Formula	Space group	System	Functional	Result
Heusler InCu2Y	-	-	r2SCAN	5p orbital population per In atom (occupied states) 2.7; centroid of the occupied In 5p PDOS (EF = 0) -2.56 eV
GaPtLaAg2	I4mm	-	r2SCAN	formation energy per atom -0.6 eV/atom
orthorhombic PdS2	Pbca	neutral S vacancy, S-rich	r2SCAN+rVV10	unrelaxed E_form 2.32 eV; total magnetic moment change ΔM 0.0 Bohr magnetons
Zn2CaSi2	P4/nmm	-	r2SCAN	reflectance at 450 nm 57 %; reflectance at 550 nm 48 %; reflectance at 633 nm 46 %; reflectance at 650 nm 45 %
AlBe4Pt	R-3m	-	r2SCAN	formation energy per atom -0.4 eV/atom
NbHf5N6	C2/m	-	r2SCAN	5d-projected local density of states at the Fermi level per eV per hafnium atom 0.39; 4d-projected local density of states at the Fermi level per eV per niobium atom 0.47; 2p-projected local density of states at the Fermi level per eV per nitrogen atom 0.088
Pd(100)/single-layer phosphorene junction	-	-	r2SCAN+rVV10	Wad (unrelaxed) 2.903 J/m²; height of the monolayer above the substrate surface 1.984 Å; WF of the contact 5.163 eV; change in E_vac after adding the 2D layer -0.612 eV
Al2Zn3Te6	R3	n-type conduction	r2SCAN + SOC	maximum S²σ/τ at 300 K 40 ×10¹⁰ W/(m K² s); maximum S²σ/τ at 600 K 76 ×10¹⁰ W/(m K² s); maximum S²σ/τ at 900 K 110 ×10¹⁰ W/(m K² s)
Ca5SnS6	C2/m	electrons	r2SCAN + SOC	maximum S²σ/τ at 300 K 11 ×10¹⁰ W/(m K² s); maximum S²σ/τ at 600 K 30 ×10¹⁰ W/(m K² s); maximum S²σ/τ at 900 K 50 ×10¹⁰ W/(m K² s)
Y2GaSn	P21/m	-	r2SCAN	ε2 at 3 eV excluding the intraband (Drude) term 12; ε2 at 5 eV excluding the intraband (Drude) term 11
2H-MoS2	-	copper interstitial	HSE06	zero-phonon line energy E_ZPL for capture of a hole by the defect with charge 0 1.29 eV; relaxation energy for hole capture in charge state 0 0.04 eV; vertical emission energy for radiative hole capture by the 0 state 1.25 eV; photoluminescence linewidth at 300 K for recombination of a valence-band hole with the defect in charge state 0 0.11 eV
Sn2Cu2O5	P4_2	-	r2SCAN+rVV10	net magnetization 0.0 μ_B/atom